Computed values

formula & space group & theory & remark & result \\
\hline
RuRhF$_{6}$ & #148 & r²SCAN & - & vibrational entropy (50 K) 9.6 J/(mol K); vibrational entropy (100 K) 39.2 J/(mol K); vibrational entropy (200 K) 106.4 J/(mol K); vibrational entropy (298 K) 164.8 J/(mol K); vibrational entropy (600 K) 288.0 J/(mol K); vibrational entropy (1000 K) 386.4 J/(mol K) \\
chalcopyrite GaAgTe$_{2}$ & - & r2SCAN+rVV10, harmonic, at constant volume & - & harmonic heat capacity at 298 K by r2SCAN 96.4 J/(mol K) \\
Sn$_{3}$Au$_{3}$PdIn$_{2}$ & #156 & PBEsol+DMFT & - & electronic heat capacity coefficient γ 7.533 mJ/(mol K²) \\
a-Sn$_{0.5}$Si$_{0.3}$W$_{0.2}$O$_{2.2}$ & - & r2SCAN+rVV10 & a learned potential made the glass & vibrational entropy at 300 K 2.27 k_B per atom; zero-point energy 80.4 meV/atom \\
Ir$_{5}$RhNb$_{2}$ & #55 & r²SCAN & - & energy above hull 6 meV/atom; cohesive energy 7.40 eV/atom; states at Fermi level 0.33 per eV per atom; unenhanced Sommerfeld coefficient 6.16 mJ/(mol K²); density 17.58 g/cm³; formation energy with spin-orbit coupling -0.658 eV/atom \\
Cu5Sn4 with Ag on 6 of 15 Cu sites & - & r²SCAN & - & volume change on forming from the elements -2.46 %; heat of formation 0.0070 eV/atom; energy above competing phases 0.0456 eV/atom \\
RhIrScMg & #216 & GGA-PBEsol & - & lowest optical phonon at the zone centre (negative if imaginary) 147.0 cm⁻¹; mean linear thermal expansion coefficient at 300 K 9.310 10⁻⁶/K; mean Grüneisen parameter at 300 K 1.745; heat capacity at constant pressure at 300 K 94.44 J/(mol K); entropy at 298.15 K 123.36 J/(mol K) \\
ordered Rb$_{1.5}$K$_{0.5}$LiFeF$_6$ & Pn$\bar{3}$m & r2SCAN, quasi-harmonic to first order, at constant pressure, with the electrons' part, if any & - & heat capacity at constant pressure at 300 K by r2SCAN 237 J/(mol K) \\
RhNb$_{4}$Ta$_{5}$ & #123 & r²SCAN & - & energy above hull 54 meV/atom; cohesive energy 7.21 eV/atom; states at Fermi level 1.09 per eV per atom; unenhanced Sommerfeld coefficient 25.6 mJ/(mol K²); density 13.04 g/cm³; formation energy with spin-orbit coupling -0.116 eV/atom \\
NbLaBa$_{2}$O$_{6}$ & #148 & r²SCAN & - & isochoric heat capacity (50 K) 63 J/(mol K); isochoric heat capacity (100 K) 122 J/(mol K); isochoric heat capacity (200 K) 185 J/(mol K); isochoric heat capacity (298 K) 212 J/(mol K); isochoric heat capacity (600 K) 238 J/(mol K); isochoric heat capacity (1000 K) 245 J/(mol K) \\
Cs2NaErCl6 & Fm-3m & r2SCAN+rVV10 & - & isochoric heat capacity (50 K) 124 J/(mol K); isochoric heat capacity (100 K) 187 J/(mol K); isochoric heat capacity (200 K) 228 J/(mol K); isochoric heat capacity (298 K) 239 J/(mol K); isochoric heat capacity (600 K) 247 J/(mol K); isochoric heat capacity (1000 K) 248 J/(mol K) \\
AlPd$_{6}$Ni & #65 & r²SCAN & - & energy above hull 54 meV/atom; cohesive energy 4.40 eV/atom; states at Fermi level 0.60 per eV per atom; unenhanced Sommerfeld coefficient 11.28 mJ/(mol K²); density 10.45 g/cm³ \\